With hybrid DFT (HSE06), we obtain for AlOCl in Pmmn, No. 59 a unit cell volume of 100.2 Å³, a number of atoms in the cell of 6 and a volume per atom of 16.70 Å³.

Calculations on Ag2CuAlO4 in P2/m, No. 10 with r²SCAN+U yield a unit cell volume of 90.72 Å³ and a number of atoms in the cell of 8.

With MACE-MPA-0 (machine-learned potential), we obtain for Sr3Pt in P6322 a unit cell volume of 342.3 Å³ and a number of formula units Z of 2.

With MACE-MPA-0 (machine-learned potential), we obtain for NaRhGa in P4/nmm, No. 129 a unit cell volume (6 atoms) of 124.0 Å³ and a volume per atom of 20.66 Å³.

With DFT (r2SCAN), we obtain for YMg2Si2 in P4/mmm, No. 123 a unit cell volume (Z = 1) of 100.7 Å³.

With DFT (r2SCAN), we obtain for ordered In0.5Ga0.5S in C2/c, No. 15 a unit cell volume of 1641 Å³ and a number of atoms in the cell of 64.

Calculations on RbNa2Bi in Fm-3m, No. 225 with DFT (LDA) yield a unit cell volume of 474.0 Å³, a number of atoms in the cell of 16 and a volume per atom of 29.63 Å³.

With PET-OMAD-S+D3(BJ) (machine-learned potential), we obtain for SnO in Pmn21 a unit cell volume of 66.09 Å³ and a number of formula units Z of 2.

With PET-OMat-S (machine-learned potential), we obtain for GaAl2 in I4/mmm, No. 139 a unit cell volume (Z = 2) of 102.2 Å³.

With DFT-PBEsol, we obtain for Ta5Pt2 in I4/mmm, No. 139 a unit cell volume of 237.5 Å³, a number of atoms in the cell of 14 and a volume per atom of 16.96 Å³.

Calculations on Bi2MnSnS6 in P21/c, No. 14 with r²SCAN+rVV10 yield a unit cell volume (Z = 4) of 917.2 Å³.

Calculations on Cs2H2SSe in P-1, No. 2 with DFT (r2SCAN) yield a unit cell volume (12 atoms) of 393.4 Å³.